Computed values

r2SCAN+rVV10 run on Tl3Mg2Br7 in No. 65 finished: NN Mg–Br separation = 2.56 angstrom, NN Tl–Br separation = 3.47 angstrom